Computed values

Task: estimate the r2SCAN result for Ho2Fe3Si5 (P4/mnc, tetragonal).
Answer: bulk modulus B0 138 GPa

Task: estimate the r2SCAN+rVV10 result for tetragonal zircon bismuth vanadate.
Answer: bulk modulus B0 130 GPa
As measured, BiVO4 (C2/c) has a bulk modulus of 150 GPa.

Task: estimate the PET-MAD-S 1.6 (machine-learned potential) result for ScZrN (P-6m2, hexagonal).
Answer: bulk modulus B0 121 GPa

Task: estimate the r2SCAN result for Co9S8 (Fm-3m).
Answer: bulk modulus B0 116 GPa

Task: estimate the r2SCAN+rVV10 result for Fr2Sc4O7 (P21/c).
Answer: bulk modulus B0 87 GPa

Q: What does LDA give for Sc4CuAg3 (Im-3m, cubic)?
A: The bulk modulus B0 is 105 GPa.

Q: What does r2SCAN give for Ge3SiO8 (P32)?
A: The bulk modulus B0 is 42 GPa.

Q: What does r2SCAN give for SrIrTeO6 (P-31c)?
A: The bulk modulus B0 is 105 GPa.

Q: What does PBEsol give for Hf3VC2N2 (P4mm)?
A: The bulk modulus B0 is 257 GPa.

Q: What does r2SCAN+rVV10 give for Y2Cu2Ag (Cmmm)?
A: The bulk modulus B0 is 80 GPa.

Task: estimate the PBEsol result for YSc2PtGa3Ge2 (Amm2, orthorhombic).
Answer: bulk modulus B0 100 GPa

Q: What does PET-MAD-S 1.6 (machine-learned potential) give for Pt4S7Te (R3m)?
A: The bulk modulus B0 is 50 GPa.